DFT results

Crystal, Space group, System, Method, Remark, Result
ScKO2, R-3m, oxygen monovacancy (V_O), r²SCAN with HSE06 band edges, further charges may be stable, zero-phonon line for hole capture in charge state +1 2.77 eV; mean phonon energy of the q → q + 1 hole-capture transition with q = +1 56 meV; emission maximum assuming radiative hole capture by a center of charge +1 1.76 eV
HfW2O8, P213, V on Hf's site, r²SCAN with HSE06 band edges, -, "ZPL energy for electron capture by the +1 charge state 3.12 eV; E_rel (e⁻ capture at q = +1) 0.76 eV; average phonon energy for electron capture in charge state +1 99 meV; lower limit on the Huang–Rhys factor for electron capture by a center of charge +1 7.7; classical barrier for nonradiative electron capture in the +1 charge state 1.84 eV; Eem (radiative e⁻ capture, initial charge +1) 2.36 eV"